[r²SCAN+rVV10] tetragonal potassium silver phosphide KAg₂P in I4/mmm (remark: without LO-TO splitting): highest-frequency Γ mode without LO–TO splitting = 303 1/cm
[PBEsol] 2H-metallic silver, +0.5% biaxial strain parallel to (0001): lowest zone-centre optic mode frequency (negative when imaginary) = 74.36 1/cm, phonon resistivity ρ_ph perpendicular to c at T = 300 K = 2.129 uOhm cm, c-axis resistivity due to electron-phonon scattering at 300 K = 1.957 uOhm cm, electron-phonon interaction constant lambda = 0.146, electronic MFP λ_e (T = 300 K) = 42.36 nm; vs measured: unstrained Ag (Fm-3m): resistivity = 1.63 μΩ cm (293 K), electron–phonon coupling constant = 0.1 (point-contact (transport-like) lambda, free-electron model, point-contact spectroscopy); unstrained Ag (fcc, Fm-3m): resistivity = 1.6 μΩ cm (293 K)